Calculated properties

According to r2SCAN + spin-orbit coupling, yttrium gold telluride (YAuTe<sub>2</sub>) [No. 38] (remark: The undoped crystal's own electrons and holes change the coefficient by 10 μV/K or more up to 10²¹ per cm³ at 300 K, up to 10²¹ at 600 K and up to 10²¹ at 900 K, and the second set's often at heavier doping and lower temperature too. Those values, of which some even have their sign reversed, hang on the overlap, and on giving electrons and holes the same relaxation time. r2SCAN can close a real gap. HSE06 gives these bands no gap) has a σ<sub>aa</sub>/τ at zero doping and T = 300 K of 690 ×10¹⁸ per Ω m s, a σ<sub>aa</sub>/τ at zero doping and T = 600 K of 690 ×10¹⁸ per Ω m s, a σ<sub>aa</sub>/τ at zero doping and T = 900 K of 680 ×10¹⁸ per Ω m s, an undoped electrical conductivity over relaxation time along the b axis at 300 K of 740 ×10¹⁸ per Ω m s, an undoped electrical conductivity over relaxation time along the b axis at 600 K of 740 ×10¹⁸ per Ω m s and an undoped electrical conductivity over relaxation time along the b axis at 900 K of 740 ×10¹⁸ per Ω m s.
At the HSE06 level, gallium telluride (Ga<sub>7</sub>Te<sub>10</sub>) [No. 155] shows a σ<sub>aa</sub>/τ at zero doping and T = 900 K of 0.00049 ×10¹⁸ per Ω m s and a ratio of c-axis electrical conductivity to relaxation time at 900 K without doping of 0.00096 ×10¹⁸ per Ω m s.
According to r2SCAN + spin-orbit coupling, SnCdCu<sub>2</sub>SeS<sub>3</sub> [No. 8] (remark: The undoped crystal's own electrons and holes change the coefficient by 10 μV/K or more up to 10¹⁸ per cm³ at 300 K, up to 10¹⁹ at 600 K and up to 10²⁰ at 900 K, and the second set's often at heavier doping and lower temperature too. Those values, of which some even have their sign reversed, hang on the gap, and on giving electrons and holes the same relaxation time. r2SCAN usually makes a gap too narrow. HSE06 gives these bands a gap of 0.97 eV) has a σ/τ (undoped, best-conducting axis, 300 K) of 0.030 ×10¹⁸ per Ω m s, a σ/τ (undoped, best-conducting axis, 600 K) of 0.59 ×10¹⁸ per Ω m s, a σ/τ (undoped, best-conducting axis, 900 K) of 1.8 ×10¹⁸ per Ω m s, a second-highest principal conductivity over scattering time at 300 K without doping of 0.023 ×10¹⁸ per Ω m s, a second-highest principal conductivity over scattering time at 600 K without doping of 0.48 ×10¹⁸ per Ω m s and a second-highest principal conductivity over scattering time at 900 K without doping of 1.5 ×10¹⁸ per Ω m s.
According to r2SCAN + spin-orbit coupling, magnesium gallium telluride (MgGa<sub>2</sub>Te<sub>4</sub>) [No. 82] has a ratio of electrical conductivity to relaxation time at 900 K without doping of 0.00061 ×10¹⁸ per Ω m s.
According to HSE06 + spin-orbit coupling, PtAsP [No. 198] has a ratio of electrical conductivity to relaxation time at 600 K without doping of 0.00023 ×10¹⁸ per Ω m s and a ratio of electrical conductivity to relaxation time at 900 K without doping of 0.017 ×10¹⁸ per Ω m s.
According to r2SCAN + spin-orbit coupling, Ba6Hf5S16 [I4/mmm] (remark: The undoped crystal's own electrons and holes change the coefficient by 10 μV/K or more up to 10¹⁹ per cm³ at 900 K, and the second set's often at heavier doping and lower temperature too. Those values, of which some even have their sign reversed, hang on the gap, and on giving electrons and holes the same relaxation time. r2SCAN usually makes a gap too narrow. HSE06 gives these bands a gap of 1.32 eV) has a σ<sub>aa</sub>/τ at zero doping and T = 600 K of 0.0037 ×10¹⁸ per Ω m s and a σ<sub>aa</sub>/τ at zero doping and T = 900 K of 0.097 ×10¹⁸ per Ω m s.
According to r2SCAN + spin-orbit coupling, magnesium mercury zinc selenide (Mg<sub>2</sub>HgZn<sub>2</sub>Se<sub>5</sub>) [No. 119] has a ratio of electrical conductivity to relaxation time at 900 K without doping of 0.0012 ×10¹⁸ per Ω m s.
At the r2SCAN + spin-orbit coupling level, Cu<sub>3</sub>PO<sub>4</sub> [No. 215] (remark: The undoped crystal's own electrons and holes change the coefficient by 10 μV/K or more up to 10²¹ per cm³ at 300 K, up to 10²¹ at 600 K and up to 10²¹ at 900 K, and the second set's often at heavier doping and lower temperature too. Those values, of which some even have their sign reversed, hang on the overlap, and on giving electrons and holes the same relaxation time. r2SCAN can close a real gap. HSE06 gives these bands a gap of 1.15 eV) shows a ratio of electrical conductivity to relaxation time at 300 K without doping of 23 ×10¹⁸ per Ω m s, a ratio of electrical conductivity to relaxation time at 600 K without doping of 27 ×10¹⁸ per Ω m s and a ratio of electrical conductivity to relaxation time at 900 K without doping of 32 ×10¹⁸ per Ω m s.
According to HSE06 + spin-orbit coupling, YSb<sub>3</sub>S<sub>6</sub> [No. 11] has a ratio of electrical conductivity to relaxation time at 900 K without doping of 0.00071 ×10¹⁸ per Ω m s.
At the r2SCAN + spin-orbit coupling level, AgY<sub>2</sub>P<sub>2</sub>O [No. 12] (remark: The undoped crystal's own electrons and holes change the coefficient by 10 μV/K or more up to 10¹⁹ per cm³ at 300 K, up to 10²⁰ at 600 K and up to 10²⁰ at 900 K, and the second set's often at heavier doping and lower temperature too. Those values, of which some even have their sign reversed, hang on the gap, and on giving electrons and holes the same relaxation time. r2SCAN usually makes a gap too narrow. HSE06 gives these bands a gap of 0.35 eV) shows a σ/τ (undoped, best-conducting axis, 300 K) of 0.47 ×10¹⁸ per Ω m s, a σ/τ (undoped, best-conducting axis, 600 K) of 4.1 ×10¹⁸ per Ω m s, a σ/τ (undoped, best-conducting axis, 900 K) of 9.9 ×10¹⁸ per Ω m s, a second-highest principal conductivity over scattering time at 300 K without doping of 0.29 ×10¹⁸ per Ω m s, a second-highest principal conductivity over scattering time at 600 K without doping of 2.1 ×10¹⁸ per Ω m s and a second-highest principal conductivity over scattering time at 900 K without doping of 4.7 ×10¹⁸ per Ω m s.
At the HSE06 + spin-orbit coupling level, Al<sub>2</sub>GeO [No. 122] shows a σ<sub>aa</sub>/τ at zero doping and T = 300 K of 20 ×10¹⁸ per Ω m s, a σ<sub>aa</sub>/τ at zero doping and T = 600 K of 23 ×10¹⁸ per Ω m s, a σ<sub>aa</sub>/τ at zero doping and T = 900 K of 28 ×10¹⁸ per Ω m s, a ratio of c-axis electrical conductivity to relaxation time at 300 K without doping of 14 ×10¹⁸ per Ω m s, a ratio of c-axis electrical conductivity to relaxation time at 600 K without doping of 17 ×10¹⁸ per Ω m s and a ratio of c-axis electrical conductivity to relaxation time at 900 K without doping of 20 ×10¹⁸ per Ω m s.
At the r2SCAN + spin-orbit coupling level, As<sub>2</sub>P [No. 12] (remark: The undoped crystal's own electrons and holes change the coefficient by 10 μV/K or more up to 10¹⁸ per cm³ at 900 K, and the second set's often at heavier doping and lower temperature too. Those values hang on the gap, and on giving electrons and holes the same relaxation time. r2SCAN usually makes a gap too narrow. HSE06 gives these bands a gap of 1.47 eV) shows a σ/τ (undoped, best-conducting axis, 600 K) of 0.00023 ×10¹⁸ per Ω m s, a σ/τ (undoped, best-conducting axis, 900 K) of 0.018 ×10¹⁸ per Ω m s, a second-highest principal conductivity over scattering time at 600 K without doping of 0.00016 ×10¹⁸ per Ω m s, a second-highest principal conductivity over scattering time at 900 K without doping of 0.013 ×10¹⁸ per Ω m s, a σ/τ (no doping, third principal direction, T = 600 K) of 9.1e-05 ×10¹⁸ per Ω m s and a σ/τ (no doping, third principal direction, T = 900 K) of 0.0076 ×10¹⁸ per Ω m s.
At the HSE06 + spin-orbit coupling level, In<sub>2</sub>AgSbTe<sub>2</sub> [No. 119] shows a ratio of electrical conductivity to relaxation time at 600 K without doping of 0.13 ×10¹⁸ per Ω m s and a ratio of electrical conductivity to relaxation time at 900 K without doping of 0.56 ×10¹⁸ per Ω m s.
According to r2SCAN + spin-orbit coupling, calcium bismuth selenide (CaBi<sub>2</sub>Se<sub>4</sub>) [No. 166] (remark: The undoped crystal's own electrons and holes change the coefficient by 10 μV/K or more up to 10¹⁸ per cm³ at 600 K and up to 10¹⁹ at 900 K, and the second set's often at heavier doping and lower temperature too. Those values, of which some even have their sign reversed, hang on the gap, and on giving electrons and holes the same relaxation time. r2SCAN usually makes a gap too narrow. HSE06 gives these bands a gap of 0.58 eV) has a ratio of electrical conductivity to relaxation time at 300 K without doping of 0.00034 ×10¹⁸ per Ω m s, a ratio of electrical conductivity to relaxation time at 600 K without doping of 0.047 ×10¹⁸ per Ω m s and a ratio of electrical conductivity to relaxation time at 900 K without doping of 0.30 ×10¹⁸ per Ω m s.
At the HSE06 + spin-orbit coupling level, CaZn2As2 [P-3m1] shows a ratio of electrical conductivity to relaxation time at 600 K without doping of 6.5e-05 ×10¹⁸ per Ω m s and a ratio of electrical conductivity to relaxation time at 900 K without doping of 0.0062 ×10¹⁸ per Ω m s.
According to r2SCAN + spin-orbit coupling, strontium tin phosphide (SrSnP) [No. 129] (remark: The undoped crystal's own electrons and holes change the coefficient by 10 μV/K or more up to 10²¹ per cm³ at 300 K, up to 10²¹ at 600 K and up to 10²¹ at 900 K, and the second set's often at heavier doping and lower temperature too. Those values, of which some even have their sign reversed, hang on the overlap, and on giving electrons and holes the same relaxation time. r2SCAN can close a real gap. HSE06 gives these bands no gap) has a σ<sub>aa</sub>/τ at zero doping and T = 300 K of 470 ×10¹⁸ per Ω m s, a σ<sub>aa</sub>/τ at zero doping and T = 600 K of 470 ×10¹⁸ per Ω m s, a σ<sub>aa</sub>/τ at zero doping and T = 900 K of 470 ×10¹⁸ per Ω m s, a ratio of c-axis electrical conductivity to relaxation time at 300 K without doping of 70 ×10¹⁸ per Ω m s, a ratio of c-axis electrical conductivity to relaxation time at 600 K without doping of 69 ×10¹⁸ per Ω m s and a ratio of c-axis electrical conductivity to relaxation time at 900 K without doping of 68 ×10¹⁸ per Ω m s.
At the HSE06 level, PrCuPb intermetallic [No. 194] shows a σ<sub>aa</sub>/τ at zero doping and T = 300 K of 190 ×10¹⁸ per Ω m s, a σ<sub>aa</sub>/τ at zero doping and T = 600 K of 190 ×10¹⁸ per Ω m s, a σ<sub>aa</sub>/τ at zero doping and T = 900 K of 190 ×10¹⁸ per Ω m s, a ratio of c-axis electrical conductivity to relaxation time at 300 K without doping of 80 ×10¹⁸ per Ω m s, a ratio of c-axis electrical conductivity to relaxation time at 600 K without doping of 82 ×10¹⁸ per Ω m s and a ratio of c-axis electrical conductivity to relaxation time at 900 K without doping of 86 ×10¹⁸ per Ω m s.
At the r2SCAN + spin-orbit coupling level, titanium platinum silicide (TiPtSi) [No. 62] (remark: The undoped crystal's own electrons and holes change the coefficient by 10 μV/K or more up to 10²¹ per cm³ at 300 K, up to 10²¹ at 600 K and up to 10²¹ at 900 K, and the second set's often at heavier doping and lower temperature too. Those values hang on the overlap, and on giving electrons and holes the same relaxation time. HSE06 gives these bands no gap) shows a σ<sub>aa</sub>/τ at zero doping and T = 300 K of 15 ×10¹⁸ per Ω m s, a σ<sub>aa</sub>/τ at zero doping and T = 600 K of 19 ×10¹⁸ per Ω m s, a σ<sub>aa</sub>/τ at zero doping and T = 900 K of 25 ×10¹⁸ per Ω m s, an undoped electrical conductivity over relaxation time along the b axis at 300 K of 25 ×10¹⁸ per Ω m s, an undoped electrical conductivity over relaxation time along the b axis at 600 K of 34 ×10¹⁸ per Ω m s and an undoped electrical conductivity over relaxation time along the b axis at 900 K of 44 ×10¹⁸ per Ω m s.
According to HSE06, TbBi [Fm-3m] has a ratio of electrical conductivity to relaxation time at 300 K without doping of 120 ×10¹⁸ per Ω m s, a ratio of electrical conductivity to relaxation time at 600 K without doping of 120 ×10¹⁸ per Ω m s and a ratio of electrical conductivity to relaxation time at 900 K without doping of 120 ×10¹⁸ per Ω m s.
At the r2SCAN + spin-orbit coupling level, famatinite-type Cu<sub>3</sub>AsSe<sub>4</sub> (remark: The undoped crystal's own electrons and holes change the coefficient by 10 μV/K or more up to 10²¹ per cm³ at 300 K, up to 10²¹ at 600 K and up to 10²¹ at 900 K, and the second set's often at heavier doping and lower temperature too. Those values hang on the overlap, and on giving electrons and holes the same relaxation time. r2SCAN can close a real gap. HSE06 gives these bands no gap) shows a σ<sub>aa</sub>/τ at zero doping and T = 300 K of 69 ×10¹⁸ per Ω m s, a σ<sub>aa</sub>/τ at zero doping and T = 600 K of 74 ×10¹⁸ per Ω m s, a σ<sub>aa</sub>/τ at zero doping and T = 900 K of 81 ×10¹⁸ per Ω m s, a ratio of c-axis electrical conductivity to relaxation time at 300 K without doping of 53 ×10¹⁸ per Ω m s, a ratio of c-axis electrical conductivity to relaxation time at 600 K without doping of 54 ×10¹⁸ per Ω m s and a ratio of c-axis electrical conductivity to relaxation time at 900 K without doping of 57 ×10¹⁸ per Ω m s.
At the r2SCAN + spin-orbit coupling level, CuAu-ordered Ga<sub>0.5</sub>Al<sub>0.5</sub>As shows a ratio of electrical conductivity to relaxation time at 900 K without doping of 0.0015 ×10¹⁸ per Ω m s.
At the r2SCAN + spin-orbit coupling level, AuBS<sub>2</sub> [No. 15] shows a ratio of electrical conductivity to relaxation time at 900 K without doping of 0.00084 ×10¹⁸ per Ω m s.
At the r2SCAN + spin-orbit coupling level, CuAlOSe [P4/nmm] (remark: The undoped crystal's own electrons and holes change the coefficient by 10 μV/K or more up to 10²¹ per cm³ at 300 K, up to 10²¹ at 600 K and up to 10²¹ at 900 K, and the second set's often at heavier doping and lower temperature too. Those values hang on the overlap, and on giving electrons and holes the same relaxation time. r2SCAN can close a real gap. HSE06 gives these bands no gap) shows a ratio of electrical conductivity to relaxation time at 300 K without doping of 78 ×10¹⁸ per Ω m s, a ratio of electrical conductivity to relaxation time at 600 K without doping of 85 ×10¹⁸ per Ω m s and a ratio of electrical conductivity to relaxation time at 900 K without doping of 92 ×10¹⁸ per Ω m s.
At the r2SCAN + spin-orbit coupling level, BiRhO3 [Pnma] (remark: The undoped crystal's own electrons and holes change the coefficient by 10 μV/K or more up to 10¹⁹ per cm³ at 600 K and up to 10²⁰ at 900 K, and the second set's often at heavier doping and lower temperature too. Those values, of which some even have their sign reversed, hang on the gap, and on giving electrons and holes the same relaxation time. r2SCAN usually makes a gap too narrow. HSE06 gives these bands a gap of 1.65 eV) shows a ratio of electrical conductivity to relaxation time at 300 K without doping of 4.7e-05 ×10¹⁸ per Ω m s, a ratio of electrical conductivity to relaxation time at 600 K without doping of 0.044 ×10¹⁸ per Ω m s and a ratio of electrical conductivity to relaxation time at 900 K without doping of 0.53 ×10¹⁸ per Ω m s.